With r²SCAN, we obtain for the (100) surface of La2Pd4Cu3 (space group Cmce) a surface formation energy of 1.3 J/m².